First-principles data

At the MACE-MPA-0 (machine-learned potential) level, TaNbCo6 (P4/mmm) shows a unit-cell volume of 97.44 Å³, a number of formula units Z of 1 and a volume per atom of 12.18 Å³. At the DFT-PBEsol level, orthorhombic Hg3SeTe2 (#44) shows a unit-cell volume (Z = 2) of 391.9 Å³.